First-principles data

Task: estimate the r2SCAN+rVV10 result for TiSbTe4 (C2/m).
Answer: unscreened plasma energy of free electrons 3.13 eV, least unscreened plasma energy over polarisations 2.44 eV, lowest plasmon 17.12 eV, sunlight absorbed by an opaque piece 52 %, daylight through a 10 nm film 31 % and width of hyperbolic range 0.00 eV

Task: estimate the HSE result for Sn6Cu3Ag2Pd (P3m1).
Answer: density of states within about 0.4 eV of the Fermi level 0.298 states/eV per atom

Q: What does r²SCAN give for PdNiMg4La2 (Amm2)?
A: The field gradient Vzz (Ni) is 5.78 ×10²¹ V/m², the field gradient's asymmetry (Ni) is 0.40, the quadrupole coupling size (Ni) is 22.6 MHz, the highest NQR line (Ni) is 11.6 MHz, the field gradient Vzz (Pd) is 13.4 ×10²¹ V/m² and the field gradient's asymmetry (Pd) is 0.59.

Task: estimate the r²SCAN result for Sn6NiTm2(010) (Cmmm) (outermost layer 2 Sn, subsurface Ni and, on the other side, outermost layer Tm, subsurface Sn).
Answer: mean surface energy 0.88 J/m² and mean tensile surface stress averaged over directions -0.1 N/m

Q: What does r2SCAN+rVV10 give for C13H18BrNO2 (P-1)?
A: The field gradient Vzz (N) is 2.90 ×10²¹ V/m², the field gradient's asymmetry (N) is 0.55, the quadrupole coupling size (N) is 1.43 MHz, the highest NQR line (N) is 1.27 MHz, the field gradient Vzz (Br) is 74.4 ×10²¹ V/m² and the field gradient's asymmetry (Br) is 0.09.

Q: What does GGA-PBEsol give for a neutral Ti-on-Nb antisite (Ti(Nb)) (next to 1 Nb, 8 Ru, 1 Ta and 4 Ti) in Ru6Nb3Ta2Ti (I4mm) (supercell size: 24 atoms, reference: pure elements)?
A: The formation energy is -1.1 eV.

Task: estimate the r2SCAN+U result for MgVF4 (Cmmm) (at 600 K).
Answer: median free path (heat carriers) 7.0 nm, median speed (heat carriers) 3.3 km/s and median lifetime (heat carriers) 2.1 ps

Task: estimate the HSE06 with spin–orbit coupling result for holes in the valence band of MgLiAsO4 (Pnma).
Answer: Seebeck coefficient at 900 K (doping 1e+18 per cm³) 792 μV/K, Seebeck coefficient at 900 K (doping 1e+19 per cm³) 594 μV/K, Seebeck coefficient at 900 K (doping 1e+20 per cm³) 396 μV/K and Seebeck coefficient at 900 K (doping 1e+21 per cm³) 204 μV/K